Simulation summary

According to HSE06 hybrid DFT, RbNaTiS3 (Cmcm, No. 63) has a theoretical least direct gap of 2.37 eV and a theoretical band gap with spin-orbit coupling of 2.27 eV.
According to r2SCAN meta-GGA, C15 UMn2 has a net magnetic moment of 0.97 μB/atom.